Calculated properties

Crystal & Space group & Case & Functional & Remark & Result \\
\hline
BaPd2InGe & P4/nmm, no. 129 & - & r²SCAN & - & interband ε2 (0.5 eV) 64; interband ε2 (0.75 eV) 47; interband ε2 (1 eV) 37; interband ε2 (1.25 eV) 21; interband ε2 (1.5 eV) 16; interband ε2 (2 eV) 12 \\
AgGaSO & Pc, no. 7 & P1 configuration, 50% heteroatomic pairs & r²SCAN & doubtful & extinction coefficient at 589 nm 0.176 \\
Ni2AuSn4 & R-3m, no. 166 & (11-20) biaxial strain, ε = +2.4% & GGA-PBEsol & - & volume 19.9 Å³ per atom \\
Ba2Pd2Ag & Immm & - & r²SCAN & - & shear modulus 17.7 GPa; Young's modulus 47.4 GPa; Poisson ratio 0.34; density 7.36 g/cm³; hydrostatic bulk modulus 49.0 GPa; universal anisotropy index 0.50 \\
LaZnBi2 & I4/mmm, no. 139 & - & r2SCAN+rVV10 & - & mean Bader basin volume (La) 23.9 Å³; mean Bader basin volume (Zn) 18.4 Å³; mean Bader basin volume (Bi) 34.3 Å³ \\
RaRhCuH6 & Cmcm, no. 63 & - & r²SCAN & - & volume 11.8 Å³ per atom \\
matlockite-type BiOI & - & - & r2SCAN+rVV10 & - & rms displacement along one axis at 298 K (Bi) 0.102 Å; rms displacement along one axis at 298 K (O) 0.096 Å; rms displacement along one axis at 298 K (I) 0.112 Å \\
NaCo4O8 & R-3m & (0001) surface & r²SCAN & - & surface ionization energy 4.57 eV \\